Simulation summary

Task: estimate the G₀W₀@r²SCAN result for Ta3YO9 [P21/m] (start: r²SCAN, carriers: holes).
Answer: G₀W₀ quasiparticle hole mass in the direction of smallest mass 1.00 mₑ, hole mass mh at the G_0W_0 level (max. over directions) 9.24 mₑ, assured DOS mass md* for holes from G₀W₀ 2.20 mₑ, G0W0 Fermi surface complexity factor for holes 1.7 and assured Nv*K* for holes from single-shot GW 1.6